Calculated properties

DFT-r2SCAN run on InO4Pd2 (space group No. 88) finished: shear elastic modulus = 69.2 GPa, modulus of elasticity = 182 GPa, Poisson's ratio ν = 0.32, density = 8.19 g/cm³, K = 164 GPa, universal elastic anisotropy (AU) = 0.27